Q: What does r2SCAN+rVV10 give for a film of monoclinic La2SiO5(100) on cubic Fe(110) (remark: this method missed its lab check)?
A: The static permittivity of the film's bulk crystal along the normal is 13.4 and the electronic permittivity of the film's bulk crystal along the normal is 3.68.